Formula	Space group	Method	Result
Pd2Ag9Au	P-1	r2SCAN	worst-axis resistivity scaling figure of merit ρ0 × λ 11.9 ×10⁻¹⁶ Ω m²
ScZr2Te4	C2/m	r²SCAN+rVV10	worst-axis resistivity scaling figure of merit ρ0 × λ 77.5 ×10⁻¹⁶ Ω m²
La2MgPd5	I4mm	r2SCAN	worst-axis resistivity scaling figure of merit ρ0 × λ 30.4 ×10⁻¹⁶ Ω m²
Hf2TiNi2Pd2As4	Pm	r2SCAN	worst-axis resistivity scaling figure of merit ρ0 × λ 514 ×10⁻¹⁶ Ω m²
YNi2Sb	P63/mmc	r2SCAN	worst-axis resistivity scaling figure of merit ρ0 × λ 27.2 ×10⁻¹⁶ Ω m²; degree of spin polarization of the current 28 %
La3ZnGa	Cmcm	r2SCAN	worst-axis resistivity scaling figure of merit ρ0 × λ 48.5 ×10⁻¹⁶ Ω m²; degree of spin polarization of the current 13 %
Nb3IrN	Cmcm	r2SCAN	worst-axis resistivity scaling figure of merit ρ0 × λ 15.9 ×10⁻¹⁶ Ω m²
CaIrGaSn	Cmc21	r2SCAN	worst-axis resistivity scaling figure of merit ρ0 × λ 25.4 ×10⁻¹⁶ Ω m²
AgAuAl	P-6m2	r2SCAN	worst-axis resistivity scaling figure of merit ρ0 × λ 14.7 ×10⁻¹⁶ Ω m²
YSc2ZnO	P4/mmm	r2SCAN	worst-axis resistivity scaling figure of merit ρ0 × λ 20.9 ×10⁻¹⁶ Ω m²
Mg2In3Sn2	P-1	r2SCAN	worst-axis resistivity scaling figure of merit ρ0 × λ 12.1 ×10⁻¹⁶ Ω m²
Hf3Nb2B6	Cmmm	r2SCAN	worst-axis resistivity scaling figure of merit ρ0 × λ 35.0 ×10⁻¹⁶ Ω m²
Y3CSb	Cmcm	r2SCAN	worst-axis resistivity scaling figure of merit ρ0 × λ 73.9 ×10⁻¹⁶ Ω m²
Mg3Ga4	Immm	r2SCAN	worst-axis resistivity scaling figure of merit ρ0 × λ 12.6 ×10⁻¹⁶ Ω m²
SrPdAl5	P4/mmm	r2SCAN	worst-axis resistivity scaling figure of merit ρ0 × λ 30.9 ×10⁻¹⁶ Ω m²
Co6NiPd	C2/m	r2SCAN	worst-axis resistivity scaling figure of merit ρ0 × λ 9.13 ×10⁻¹⁶ Ω m²; degree of spin polarization of the current 59 %
V2Mo13	P-1	r2SCAN	worst-axis resistivity scaling figure of merit ρ0 × λ 9.28 ×10⁻¹⁶ Ω m²
La4Sn2N	I4/mmm	r2SCAN	worst-axis resistivity scaling figure of merit ρ0 × λ 32.8 ×10⁻¹⁶ Ω m²
LaMnRu	Imma	r2SCAN	worst-axis resistivity scaling figure of merit ρ0 × λ 34.5 ×10⁻¹⁶ Ω m²
HfAg2Zn3	P6/mmm	r2SCAN	worst-axis resistivity scaling figure of merit ρ0 × λ 20.4 ×10⁻¹⁶ Ω m²
Ca6IrPt	P-31c	r2SCAN	worst-axis resistivity scaling figure of merit ρ0 × λ 36.5 ×10⁻¹⁶ Ω m²
YCdIn	P63mc	r2SCAN	worst-axis resistivity scaling figure of merit ρ0 × λ 116 ×10⁻¹⁶ Ω m²
SrRuAl11	C2/m	r2SCAN	worst-axis resistivity scaling figure of merit ρ0 × λ 20.6 ×10⁻¹⁶ Ω m²
HfZr2Ni3PdAs4	Pm	r2SCAN	worst-axis resistivity scaling figure of merit ρ0 × λ 186 ×10⁻¹⁶ Ω m²
NbPd3Pt4	I4/mmm	r2SCAN	worst-axis resistivity scaling figure of merit ρ0 × λ 20.8 ×10⁻¹⁶ Ω m²
3R-CaSi2	R-3m	r2SCAN	worst-axis resistivity scaling figure of merit ρ0 × λ 55.3 ×10⁻¹⁶ Ω m²
ScRuP	Pnma	r2SCAN	worst-axis resistivity scaling figure of merit ρ0 × λ 37.1 ×10⁻¹⁶ Ω m²
Y2AuSi	Amm2	r2SCAN	worst-axis resistivity scaling figure of merit ρ0 × λ 54.9 ×10⁻¹⁶ Ω m²
La3ZnO	Cmcm	r²SCAN+rVV10	worst-axis resistivity scaling figure of merit ρ0 × λ 25.7 ×10⁻¹⁶ Ω m²
La3Mg2Ga	P-3m1	r2SCAN	worst-axis resistivity scaling figure of merit ρ0 × λ 19.5 ×10⁻¹⁶ Ω m²
NiRh3In4	I4/mmm	r2SCAN	worst-axis resistivity scaling figure of merit ρ0 × λ 22.1 ×10⁻¹⁶ Ω m²
HfCuAu2	Pmmn	r2SCAN	worst-axis resistivity scaling figure of merit ρ0 × λ 17.1 ×10⁻¹⁶ Ω m²